Q: What does r2SCAN meta-GGA give for BaAuGa in No. 198?
A: The quadrupole coupling size (Ga) is 36.0 MHz and the highest NQR line (Ga) is 18.0 MHz.